Simulation summary

## Zr2Nb3N6 (Cm)
r2SCAN meta-GGA results
conventional cell volume (22 atoms): 262.9 Å³
volume per atom: 11.95 Å³

## TaNbMoP3 (R3)
PET-MAD-S 1.6 (machine-learned potential) results
volume of the conventional unit cell (hexagonal axes, Z = 3): 276.0 Å³